[r2SCAN+rVV10] K2Sr(OH)2Se·6H2O (space group No. 99): unit cell volume = 254.5 Å³, number of formula units Z = 1
[r2SCAN] SnGe (space group F-43m): unit cell volume = 230.3 Å³, number of formula units Z = 4, volume per atom = 28.79 Å³
[r2SCAN] Pt14RhV (space group No. 123): unit cell volume = 241.1 Å³, number of formula units Z = 1, volume per atom = 15.07 Å³
[r2SCAN] Fe4Ni5S4 (space group No. 87): unit cell volume = 347.4 Å³, number of formula units Z = 2
[r2SCAN] CuGaHg2STe3 (space group No. 1): unit cell volume (8 atoms) = 229.1 Å³, volume per atom = 28.64 Å³
[HSE06] CdPb4S5 (space group No. 87): unit cell volume (Z = 2) = 509.0 Å³
[r2SCAN+rVV10] K3Nb(O2)4 (space group I-42m): unit cell volume (24 atoms) = 349.9 Å³
[PBE] Au3KNa2Sb2 (space group No. 160): unit cell volume (hexagonal axes, Z = 3) = 692.9 Å³
[HSE06] AgBa2O6Sb (space group No. 87): unit cell volume (20 atoms) = 290.2 Å³, volume per atom = 14.51 Å³
[r2SCAN] CaHf4Rh5 (space group No. 123): unit cell volume = 180.3 Å³, number of formula units Z = 1
[r2SCAN+rVV10] CsGe2Te3Tl (space group No. 198): unit cell volume (28 atoms) = 991.2 Å³
[PET-OMat-S+D3(BJ) (machine-learned potential)] GeWO5 (space group I4mm): unit cell volume (14 atoms) = 231.3 Å³